Simulation summary

Sr$_{3}$Au$_{2}$Ge$_{4}$ (space group C2/m) | r2SCAN | perceptual lightness L* 72 | a* (CIELAB colour) -2 | CIE b* 1 | chroma in the CIE L*a*b* colour space 2
USi$_{3}$ (space group Pm$\bar{3}$m) | PBE0 | U spin magnetic moment m$_{s}$ 1.44 Bohr magnetons
FeNi$_{3}$(111)/Ta$_{5}$N$_{6}$(0001) stack | r2SCAN+rVV10 | work of separation 3.36 J/m^2 | smallest cross-interface atomic separation 2.61 Å | ΔΦ (FeNi$_{3}$ relative to Ta$_{5}$N$_{6}$) 1.00 eV
Ba$_{2}$Co$_{2}$ClF$_{7}$ (space group P2$_{1}$/m) | r2SCAN+U | T$_{Curie}$ 48 K | magnetic ordering temperature in the mean-field approximation 101 K | paramagnetic Curie–Weiss temperature -104 K
AgPt on amorphous HfO2 | r2SCAN (remark: a learned potential made the glass) | metal work function after separation from the dielectric 4.360 eV | rigid work of separation 0.931 J/m^2
Ti$_{2}$NbAl$_{5}$ (space group I4/mmm) | r2SCAN | maximum ρλ over the transport axes 18.5 ×10⁻¹⁶ Ω m²
SrZnIn$_{4}$ (space group Cmcm) | r2SCAN | bandwidth of hyperbolic dispersion 0.00 eV | average interband ε₂ between 800 and 2500 nm 63
clinopyroxene MgGeO$_{3}$, temperature: 300 | PBEsol | lattice thermal conductivity κ$_{l}$ parallel to c at T = 300 K from Boltzmann transport calculations with the PBEsol functional 14.61 W/m·K
LaMgPd$_{2}$Si$_{2}$ (space group P$\bar{3}$m1) | r2SCAN | V/N 18.8 Å3/atom
Dy2ZrS5 (space group Pnma) | r2SCAN | modulus of rigidity 49.2 GPa | Young modulus 125 GPa | lateral contraction ratio ν 0.27 | ρ 5.90 g/cm^3 | bulk modulus B 91.3 GPa | elastic anisotropy (universal index) 0.10
Ga5P3Se3 (space group Pmm2), P on Ga's site, site 1a at 0 0 0 | HSE06 | (+/2+) double donor level above the valence band 0.42 eV | (+/2+) double donor level below the conduction band 1.17 eV | (0/+) donor level above the valence band 0.44 eV | (0/+) donor level below the conduction band 1.15 eV | (-/0) acceptor level above the valence band 1.31 eV | (-/0) acceptor level below the conduction band 0.28 eV
C$_{3}$BrN (space group P2$_{1}$/m), under 1 GPa | HSE06+D3 | theoretical E$_{gap}$ 4.66 eV
CaIrSn$_{2}$ (space group Cmcm) | the Boltzmann equation for a metal (on r2SCAN's electron-phonon coupling, with PBEsol's spin-orbit correction) | electron mean free path λ at 300 K (r2SCAN, with any SOC correction) 8.4 nm | intrinsic (phonon-limited) resistivity ρ$_{e}$-ph at T = 300 K (r²SCAN plus SOC correction, if any) 27.29 μΩ cm | r2SCAN resistivity of a square wire of width 8 nm at 300 K, including any spin-orbit correction 32.7 μΩ cm | Drude relaxation time at 300 K 12.9 fs | ratio of worst-direction to best-direction resistivity in r2SCAN, after any SOC correction 2.28 | electrical resistivity due to phonon scattering at 300 K in the direction of highest conductivity (r²SCAN plus any spin-orbit coupling correction) 18.60 μΩ cm
InPS3 (space group Immm) | PBEsol | direction-averaged hole mass m$_{h}$ (harmonic mean) 0.657 m_0 | isotropic shear modulus μ (Hill approximation) 13.11 GPa | VRH Young's modulus 32.40 GPa | median optical transition energy 4.302 eV | Poisson's ratio (Voigt–Reuss–Hill average) 0.236
Ca4ZrN4 (space group P-1) | r2SCAN shifted to the HSE06 gap | index of refraction at 589 nm along a principal axis tilted 32° from a 2.47 | n at 589 nm along the indicatrix axis 55° from the crystallographic c axis 2.49 | n at 589 nm along the indicatrix axis 35° from the crystallographic c axis 2.52
CdMn$_{2}$SnO$_{6}$ (space group R3) | HSE06 (remark: without LO-TO splitting) | highest-frequency Γ mode without LO–TO splitting 633 cm^-1
Ti$_{3}$GaC (space group Cmcm) | r2SCAN | modulus of rigidity 115 GPa | Young modulus 278 GPa
BiGaAlSe$_{4}$ (space group P4/nnc), 300 K | r2SCAN+rVV10 | lattice contribution to the thermal conductivity 3.1 W/m·K | isotopically pure κ$_{ph}$ 3.2 W/m·K | lattice thermal conductivity at a grain size of 100 nm 1.8 W/m·K | lattice contribution to the thermal diffusivity 2.2 mm²/s | C$_{V}$ 1.44 MJ/(m³ K) | heat-capacity-weighted relative anharmonic linewidth (% of phonon frequency) 1.1
rock salt AgBr | r2SCAN+rVV10 | total (electronic + ionic) dielectric constant 11.2; vs experiment: static permittivity = 13.1 (rock-salt, at 1 MHz)
Sc$_{3}$Ag$_{2}$Al$_{4}$ (space group C2/m) | r2SCAN | bandwidth of hyperbolic dispersion 0.00 eV | average interband ε₂ between 800 and 2500 nm 39
LaIrZn (space group Pnma) | r2SCAN | electron occupation of the 3d subshell per zinc atom 10 | zinc 3d band centre (filled states only, Fermi level at zero) -7.21 eV
Cs2CuI3 (space group C2/c) | r2SCAN+rVV10 | absolute value of eQV_zz/h at the copper nucleus 47.9 MHz | highest zero-field quadrupole resonance frequency of the Cu nuclei 23.9 MHz
ZrNi4As2 (space group P42/mnm), (110) surface, ending in half a plane of Ni over Ni2As and, on the other side, ending in half a plane of Ni over Zr2As2 | r2SCAN | mean specific surface energy 1.62 J/m^2 | mean tensile surface stress averaged over in-plane directions 2.5 N/m
Ta$_{4}$N$_{2}$PAs (space group P$\bar{6}$m2) | r2SCAN | enthalpy of formation -0.73 eV/atom